DFT results

Ca2Mg3Sn4 (Cmce) / r²SCAN / position of the reflectivity dip: 580 nm / reflectance at the dip minimum: 50 %